Computed values

According to r2SCAN, TiNb3C2As2 (space group P3m1, trigonal) has a Ti 3d partial density of states at the Fermi level per eV per Ti atom of 0.46, a Nb 4d partial density of states at the Fermi level per eV per Nb atom of 0.41, a C 2p partial density of states at the Fermi level per eV per C atom of 0.057, an As 4s partial density of states at the Fermi level per eV per As atom of 0.010 and an As 4p partial density of states at the Fermi level per eV per As atom of 0.11.

According to HSE06, WNi2 (space group Immm, orthorhombic) (+2% biaxial strain in the (001) plane) has a calculated bandgap energy of 0.00 eV.

According to r²SCAN with HSE06 band edges, a-ZrO2 with an Os3Fe overlayer (remark: a learned potential made the glass; doubtful) has a p-type Schottky barrier of 3.393 eV.

According to r2SCAN, Mg2Cu3 (space group Cmce, orthorhombic) has an atomic volume of 15.5 Å³/atom.